Calculated properties

* F$_5$Fr$_2$Hg (P4/mmm): hybrid DFT (HSE06) computed band gap 1.64 eV
* Ag$_2$GeSe$_4$Sr (I222): hybrid DFT (HSE06) computed band gap 0.73 eV